Calculated properties

Q: What does r2SCAN give for Y2BiPa3O12 in Cmmm?
A: The static permittivity is 29.4.

Task: estimate the r2SCAN+rVV10 result for ScAlSe3 in Pm.
Answer: static permittivity 10.8

Q: What does r2SCAN give for 8H-ZnS?
A: The static permittivity is 8.5.
In the lab, ZnS (cubic (-43m), F-43m) shows a static permittivity of 8.37.

Task: estimate the PBEsol result for Zn2GaAl3O8 in R-3m.
Answer: static permittivity 9.4